Simulation summary

* ZnGeO3 (Pnma): DFT (r2SCAN) conventional cell volume (20 atoms) 186.2 Å³
* K2O2F2 (P2_1/c): DFT (r2SCAN) conventional cell volume 230.4 Å³, number of formula units Z 2, volume per atom 19.20 Å³
* AuAg4 (Immm): MACE-MPA-0 (machine-learned potential) conventional cell volume (10 atoms) 179.8 Å³
* cubic CsPbCl3 (Pm-3m): DFT (r2SCAN) conventional cell volume 182.7 Å³, number of formula units Z 1, volume per atom 36.54 Å³
* Cs4CdAs2 (R-3m): PET-OMAD-S+D3(BJ) (machine-learned potential) conventional cell volume (hexagonal axes) 901.8 Å³, number of atoms in the cell 21
* Zn4AuIn3Ni8 (Immm): DFT-PBEsol conventional cell volume 418.9 Å³, number of atoms in the cell 32, volume per atom 13.09 Å³
* InCo (Pm-3m): AM05 conventional cell volume (Z = 1) 29.28 Å³, volume per atom 14.64 Å³
* RbSb (P212121): PBE+D3 conventional cell volume (Z = 8) 666.2 Å³, volume per atom 41.64 Å³
* Ba11C2N10 (Pnn2): DFT (r2SCAN) conventional cell volume (46 atoms) 1087 Å³
* HgCd2SSe2 (P3m1): MACE-MPA-0 (machine-learned potential) conventional cell volume (Z = 1) 175.1 Å³
* SrIr2In2 (I4/mmm): DFT (r2SCAN) conventional cell volume 224.7 Å³, number of atoms in the cell 10
* Al10WTa (P312): DFT-PBEsol conventional cell volume (Z = 1) 186.4 Å³
* half-Heusler NiMnSb (F-43m): DFT (r2SCAN) conventional cell volume 204.4 Å³, number of atoms in the cell 12
* AuBa2P3 (Fmmm): r2SCAN+rVV10 conventional cell volume (Z = 8) 1267 Å³
* GaInS2 (P-6m2): DFT (LDA) conventional cell volume 181.1 Å³, number of formula units Z 2
* ordered W0.5Mo0.5Si2 (C2/m): DFT-PBEsol conventional cell volume (12 atoms) 160.0 Å³, volume per atom 13.33 Å³